Simulation summary

r2SCAN+rVV10 with HSE06 band edges predicts that a nitrogen-site vacancy in monoclinic C₉H₅CrNO₄ [P2₁/c] (chemical potentials set by the host's decomposition products) has a formation energy with Fermi level at valence band top (charge +1) of 2.27 eV, a formation energy with Fermi level at valence band top (charge 0) of 2.19 eV and a formation energy with Fermi level at valence band top (charge -1) of 3.75 eV. r2SCAN+rVV10 with HSE06 band edges gives a holmium-on-gallium substitution in tetragonal SnGa₄Sb₂Se [I4̄2m] (at the chemical potential limit most favorable to the defect) a formation energy with Fermi level at valence band top (charge +2) of 3.19 eV, a formation energy with Fermi level at valence band top (charge 0) of 2.86 eV and a formation energy with Fermi level at valence band top (charge -1) of 4.18 eV.